First-principles data

At the r2SCAN+rVV10 level, Al3AsTe3 in Cm shows a ratio of bulk modulus to shear modulus of 1.65, a longitudinal wave velocity of 4.21 km/s, a v_t of 2.44 km/s, a Debye-averaged speed of sound of 2.71 km/s, a Debye temperature of 263 K and a κ_min of 0.54 W/mK.
At the r2SCAN level, Pd9Pt2Zn in P4/mmm (remark: metallic, and in good metals electrons carry most of the heat) shows a ratio of bulk modulus to shear modulus of 3.45, a longitudinal wave velocity of 4.50 km/s, a v_t of 2.06 km/s, a Debye-averaged speed of sound of 2.32 km/s, a Debye temperature of 281 K and a κ_min of 0.79 W/mK.
At the r2SCAN level, Ga4InPd3Ba2 in P-4m2 (remark: metallic, and in good metals electrons carry most of the heat) shows a ratio of bulk modulus to shear modulus of 5.14, a longitudinal wave velocity of 3.43 km/s, a v_t of 1.35 km/s, a Debye-averaged speed of sound of 1.53 km/s, a Debye temperature of 162 K and a κ_min of 0.43 W/mK.
At the r2SCAN level, L21 AlCuAu2 (remark: metallic, and in good metals electrons carry most of the heat) shows a ratio of bulk modulus to shear modulus of 5.28, a longitudinal wave velocity of 3.81 km/s, a v_t of 1.48 km/s, a Debye-averaged speed of sound of 1.68 km/s, a Debye temperature of 202 K and a κ_min of 0.62 W/mK.